Crystal & Space group & Functional & Width of hyperbolic range [eV] & Mean interband ε2 from 800 to 2500 nm \\
\hline
Sr$_2$Pd$_4$SnAs$_3$ & P$\bar{4}$m2 & r2SCAN meta-GGA & 0.00 & 30 \\
Ag$_2$InGa$_6$ & C2/m & r2SCAN meta-GGA & 0.00 & 74 \\
Ni$_3$Te$_2$ & Ibam & r2SCAN meta-GGA & 0.00 & 39 \\
Pd$_2$Ge & I4/mmm & r2SCAN meta-GGA & 0.00 & 18 \\
Y$_3$Zn$_3$Ga$_8$ & Immm & r2SCAN meta-GGA & 0.00 & 45 \\
CuAg$_3$Zn$_{12}$ & P4/mmm & r2SCAN meta-GGA & 0.00 & 26 \\
Ir2Zn5 & C2/c & r2SCAN meta-GGA & 0.00 & 37 \\
BiIn2S4 & Imma & r2SCAN+rVV10 & 0.03 & 2.1 \\